We ran PBEsol on HgIn4Sb4S [R3m] and found that its min. optical phonon freq. at Γ (imag. as negative) is 16.59 cm-1.